When Cs$_2$ScI$_5$ [P4/mmm, #123] is calculated with DSH, the calculated E$_g$^dir is 4.721 eV.
We ran DFT (r2SCAN) on TlVO$_3$ [Pbcm, #57] and found that its vibrational Helmholtz energy A$_{vib}$ at 50 K is 59 meV/atom, its vibrational Helmholtz energy A$_{vib}$ at 100 K is 53 meV/atom, its vibrational Helmholtz energy A$_{vib}$ at 200 K is 33 meV/atom, its vibrational Helmholtz energy A$_{vib}$ at 298 K is 5 meV/atom, its vibrational Helmholtz energy A$_{vib}$ at 600 K is -119 meV/atom and its vibrational Helmholtz energy A$_{vib}$ at 1000 K is -338 meV/atom.